crystal, symmetry, functional, in-plane hole effective mass [m_0], valence-band density-of-states effective mass [m_0], valence-band effective DOS at 300 K [per cm³], splitting between the top valence band and the next same-spin band [eV], energy spacing ΔE between the α- and β-spin valence-band tops [eV]
TiOI, Pmmn, r²SCAN+U+rVV10, 2.3, 6.0, 3.7e+20, 0.15, 0.32
GdCrBr6, "C2, monoclinic", r²SCAN+U+rVV10, 4.0, 4.0, 2e+20, 0.06, 0.02
MnH10C8O12, "P-1, triclinic", r²SCAN+U+rVV10, 8.0, 6.1, 3.8e+20, 0.19, 0.35
CoMn2O6, Cmce, r²SCAN+U+rVV10, 2.3, 3.1, 1.4e+20, 0.02, 0.11